Computed values

orthorhombic V2O3F [Amm2]; r²SCAN+U; electric field gradient Vzz at F -7.82 ×10²¹ V/m²; (Vxx − Vyy)/Vzz at the F site 0.52
tetragonal strontium scandium oxide (Sr3Sc2O6) [I4/mmm], lithium dopant on a strontium site, 4e site (0, 0, 0.18); r²SCAN with HSE06 band edges (remark: further charges may be stable); (0/−) charge transition level above the VBM 0.62 eV; (0/−) charge transition level below the CBM 3.42 eV
HfV4W [F-43m]; DFT-r2SCAN; reflectance dip wavelength 390 nm; reflectivity at the dip 53 %
tetragonal CoSb2O6 [P4_2/mnm], at T = 600 K; r²SCAN+U; 50% quantile of the κL-weighted phonon frequency distribution 93 1/cm; 90% quantile of the κL-weighted phonon frequency distribution 213 1/cm
hexagonal silver gold aluminum oxide (AgAuAl2O4) [P-6m2], +3% [0001] uniaxial strain; DFT-r2SCAN (remark: without LO-TO splitting); maximum zone-center phonon frequency (no LO-TO splitting) 778 1/cm
hexagonal lanthanum zinc germanide (La2Zn6Ge3) [P-62m], dilute carbon dopant on a germanium site; DFT-r2SCAN (remark: with a chemical potential of -0.32 eV for the replaced atom); enthalpy of solution from the pure element 2.64 eV
monoclinic C10H10ClNO [P2_1]; r²SCAN+rVV10; E_above_hull 203 meV/atom; cohesion energy 4.93 eV per atom; crystal density 1.46 g/cm^3
Al4Ti3O12 [R-3]; LAK (remark: doubtful); effective mass of electrons 2.32 m0
YScMg [I4mm]; DFT-r2SCAN; R at λ = 450 nm 57 %; R at λ = 550 nm 61 %; R at λ = 633 nm 56 %; R at λ = 650 nm 55 %
Ba3Pt2O9 [R-3c]; DFT-r2SCAN; shear modulus 36.6 GPa; elastic modulus 95.9 GPa; Poisson ratio 0.31; crystal density 7.76 g/cm^3; bulk modulus of elasticity 84.5 GPa; universal anisotropy index A^U 0.46
monoclinic Ir3Co intermetallic [C2/m], gold dopant on an iridium site (next to 3 Co and 9 Ir), sublattice concentration 1/27; PET-OMat-S (machine-learned potential); ΔE_sub 1.08 eV
monoclinic Zn2TeO5 [C2/c]; DFT-r2SCAN; highest phonon frequency ω_max 779 1/cm; highest LO phonon frequency at Γ 779 1/cm; average phonon frequency ⟨ω⟩ 360 1/cm; Debye characteristic temperature from the first moment of the phonon spectrum 690 K; width of the widest forbidden frequency range between phonon bands 0 1/cm; zero-point energy (ZPE) 66.9 meV/atom